Calculated properties

With HSE06+D3, we obtain for rhombohedral MgGa2S4 (space group R-3m) a total magnetic moment of 0.00 μB per formula unit.
Calculations on tetragonal HfCdAs2 (space group P-4m2) with r²SCAN yield a M_tot per f.u. of 0.00 Bohr magnetons.
Calculations on CoNiCu2 (space group P3m1) with r²SCAN (remark: another spin order may be lower) yield a net moment per formula unit of 2.46 μB.
With MS2, we obtain for hexagonal TaAlCo6 (space group P-6m2) (remark: another spin order may be lower) a magnetic moment of 6.30 μB/formula unit.
With r²SCAN+U+rVV10, we obtain for monoclinic FeThCl6 (space group C2/c) a magnetic moment of 0.00 μB/formula unit.
With GGA-PBEsol, we obtain for trigonal PbMnZnF6 (space group P312) (remark: another spin order may be lower) a total spin moment of 5.00 μB/formula unit.
With r²SCAN, we obtain for orthorhombic ScRhH3 (space group Imma) a total magnetic moment of 0.00 μB per formula unit.
Calculations on tetragonal Lu4SiS3 (space group I4/mmm) with GGA-PBEsol yield a magnetic moment per formula unit of 0.00 μB.
Calculations on PtSiP (space group P21/c) with r²SCAN yield a total magnetic moment per formula unit of 0.00 μB.
Calculations on Cu8Cr4Ge3O16 (space group P2/m) with r²SCAN+U yield a total magnetic moment of 0.00 μB/formula unit.
With HSE, we obtain for Sr16Co7ScNb8O48 (space group Fm-3m) a net magnetic moment of 0.00 μB per formula unit.
Calculations on cubic K2NaGaH6 (space group Fm-3m) with r²SCAN yield a net magnetic moment of 0.00 μB/formula unit.
Calculations on Sc2CoNi (space group Fm-3m) with r²SCAN yield a magnetic moment of 1.06 μB/formula unit.
With r²SCAN+U+rVV10, we obtain for orthorhombic TiVO4(OH) (space group Pnma) a magnetic moment of 0.00 μB per formula unit.
Calculations on tetragonal Mg4Ir10CoNiB4 (space group P4/m) with r²SCAN (remark: another spin order may be lower) yield a total spin moment per formula unit of 4.20 μB.
Calculations on tetragonal Cu2CrGeSe4 (space group I-42m) with BLYP (remark: another spin order may be lower) yield a magnetic moment of 3.86 μB/formula unit.
Calculations on hexagonal LaCd3As3 (space group P63/mmc) with r²SCAN+rVV10 yield a magnetic moment per formula unit of 0.00 μB.
With r²SCAN, we obtain for monoclinic LiCuZnSiS4 (space group Pc) a magnetic moment of 0.00 μB per formula unit.
Calculations on LuAg16Ga7Al8Se32 (space group I-4) with HSEsol yield a M_tot per f.u. of 0.00 Bohr magnetons.
Calculations on hexagonal Sc3Hf2N (space group P63/mmc) with r²SCAN (remark: the magnetic order is undecided) yield a magnetic moment per formula unit of 1.78 μB.
With HSE, we obtain for MoSn4S10 (space group C2/m) (remark: another spin order may be lower) a net magnetic moment of 2.00 μB per formula unit.
With r²SCAN, we obtain for tetragonal RbBaCu2F8 (space group I-4) a magnetic moment of 1.00 μB per formula unit.
With r²SCAN, we obtain for tetragonal perovskite SrRuO3 (space group I4/mcm) a total magnetic moment per formula unit of 2.00 μB.
With r²SCAN, we obtain for orthorhombic CaOs2B2 (space group Fddd) a net magnetic moment of 0.00 μB per formula unit.